First-principles data

At the r2SCAN+rVV10 level, C9H15N9OZn (Cc, No. 9) shows a zz component of the Zn electric-field-gradient tensor in its principal axis system of 4.25 ×10²¹ V/m², a η_Q(Zn) of 0.97, an absolute value of the nuclear quadrupole coupling constant of zinc of 12.5 MHz, a Zn NQR frequency ν_NQR (highest line) of 3.34 MHz, a zz component of the O electric-field-gradient tensor in its principal axis system of -12.7 ×10²¹ V/m² and a η_Q(O) of 0.61.
According to r2SCAN, LiYCu2As2 (P-3m1) has a zz component of the Li electric-field-gradient tensor in its principal axis system of 0.03 ×10²¹ V/m², a zz component of the Y electric-field-gradient tensor in its principal axis system of 0.21 ×10²¹ V/m², a η_Q(Y) of 0.00, a zz component of the Cu electric-field-gradient tensor in its principal axis system of 2.54 ×10²¹ V/m², a η_Q(Cu) of 0.00 and an absolute value of the nuclear quadrupole coupling constant of copper of 13.5 MHz.
At the r2SCAN+rVV10 level, CH4N6 (P2_1/c, No. 14) shows a zz component of the C electric-field-gradient tensor in its principal axis system of -1.64 ×10²¹ V/m² and a η_Q(C) of 0.72.
At the r2SCAN level, TiFeRbS3 (Cmcm, No. 63) shows a zz component of the Ti electric-field-gradient tensor in its principal axis system of -1.71 ×10²¹ V/m², a η_Q(Ti) of 0.63, an absolute value of the nuclear quadrupole coupling constant of titanium of 10.2 MHz and a Ti NQR frequency ν_NQR (highest line) of 2.09 MHz.
At the r2SCAN level, NiLaGe3 (Cmmm, No. 65) shows a zz component of the La electric-field-gradient tensor in its principal axis system of -2.59 ×10²¹ V/m², a η_Q(La) of 0.13, an absolute value of the nuclear quadrupole coupling constant of lanthanum of 12.9 MHz, a La NQR frequency ν_NQR (highest line) of 2.76 MHz, a zz component of the Ni electric-field-gradient tensor in its principal axis system of -4.61 ×10²¹ V/m² and a η_Q(Ni) of 0.07.
According to r2SCAN+rVV10, MnCe4Br5 (C2/m, No. 12) has a zz component of the Mn electric-field-gradient tensor in its principal axis system of -11.8 ×10²¹ V/m², a η_Q(Mn) of 0.94, an absolute value of the nuclear quadrupole coupling constant of manganese of 94.2 MHz and a Mn NQR frequency ν_NQR (highest line) of 25.1 MHz.
According to r2SCAN, BeB12C2 (R-3m, No. 166) has a zz component of the Be electric-field-gradient tensor in its principal axis system of -1.34 ×10²¹ V/m², a η_Q(Be) of 0.00, an absolute value of the nuclear quadrupole coupling constant of beryllium of 1.71 MHz, a Be NQR frequency ν_NQR (highest line) of 0.857 MHz, a zz component of the C electric-field-gradient tensor in its principal axis system of 2.72 ×10²¹ V/m² and a η_Q(C) of 0.00.
According to r2SCAN, Ag2IrBa4 (C2/m, No. 12) has a zz component of the Ag electric-field-gradient tensor in its principal axis system of 6.53 ×10²¹ V/m² and a η_Q(Ag) of 0.08.
At the r2SCAN level, AuRh2Ca5 (I4/mcm, No. 140) shows a zz component of the Rh electric-field-gradient tensor in its principal axis system of -3.08 ×10²¹ V/m² and a η_Q(Rh) of 0.06.
At the r2SCAN level, InNb2Ti3 (P4/mmm, No. 123) shows a zz component of the Nb electric-field-gradient tensor in its principal axis system of 4.51 ×10²¹ V/m², a η_Q(Nb) of 0.00, an absolute value of the nuclear quadrupole coupling constant of niobium of 34.9 MHz, a Nb NQR frequency ν_NQR (highest line) of 5.82 MHz, a zz component of the In electric-field-gradient tensor in its principal axis system of -8.83 ×10²¹ V/m² and a η_Q(In) of 0.00.
According to r2SCAN, ZnRh9Cr2 (P4/mmm, No. 123) has a zz component of the Cr electric-field-gradient tensor in its principal axis system of -0.08 ×10²¹ V/m², a η_Q(Cr) of 0.00, an absolute value of the nuclear quadrupole coupling constant of chromium of 0.303 MHz, a Cr NQR frequency ν_NQR (highest line) of 0.151 MHz, a zz component of the Zn electric-field-gradient tensor in its principal axis system of 0.77 ×10²¹ V/m² and a η_Q(Zn) of 0.00.
According to r2SCAN, Yb2ZnS2O14Te2 (P-1, No. 2) has a zz component of the Zn electric-field-gradient tensor in its principal axis system of 4.56 ×10²¹ V/m², a η_Q(Zn) of 0.92, an absolute value of the nuclear quadrupole coupling constant of zinc of 13.5 MHz, a Zn NQR frequency ν_NQR (highest line) of 3.61 MHz, a zz component of the Te electric-field-gradient tensor in its principal axis system of -48.9 ×10²¹ V/m² and a η_Q(Te) of 0.16.
According to r2SCAN, ordered Ta1.5Nb0.5Ru (Cmmm, No. 65) has a zz component of the Nb electric-field-gradient tensor in its principal axis system of -9.77 ×10²¹ V/m², a η_Q(Nb) of 0.19, an absolute value of the nuclear quadrupole coupling constant of niobium of 75.6 MHz, a Nb NQR frequency ν_NQR (highest line) of 12.6 MHz, a zz component of the Ru electric-field-gradient tensor in its principal axis system of 5.99 ×10²¹ V/m² and a η_Q(Ru) of 0.05.
According to r2SCAN, CoHfSi (P4/nmm, No. 129) has a zz component of the Hf electric-field-gradient tensor in its principal axis system of -9.29 ×10²¹ V/m², a η_Q(Hf) of 0.00, an absolute value of the nuclear quadrupole coupling constant of hafnium of 757 MHz, a Hf NQR frequency ν_NQR (highest line) of 162 MHz, a zz component of the Co electric-field-gradient tensor in its principal axis system of -2.54 ×10²¹ V/m² and a η_Q(Co) of 0.00.
At the r2SCAN level, RhWTa2 (P4/mmm, No. 123) shows a zz component of the Ta electric-field-gradient tensor in its principal axis system of -12.1 ×10²¹ V/m², a η_Q(Ta) of 0.86, an absolute value of the nuclear quadrupole coupling constant of tantalum of 931 MHz, a Ta NQR frequency ν_NQR (highest line) of 184 MHz, a zz component of the W electric-field-gradient tensor in its principal axis system of -19.9 ×10²¹ V/m² and a η_Q(W) of 0.00.
According to r2SCAN, NaSeF5 (Pnma, No. 62) has a zz component of the Na electric-field-gradient tensor in its principal axis system of 0.77 ×10²¹ V/m², a η_Q(Na) of 0.53, an absolute value of the nuclear quadrupole coupling constant of sodium of 1.94 MHz, a Na NQR frequency ν_NQR (highest line) of 1.01 MHz, a zz component of the Se electric-field-gradient tensor in its principal axis system of -21.7 ×10²¹ V/m² and a η_Q(Se) of 0.01.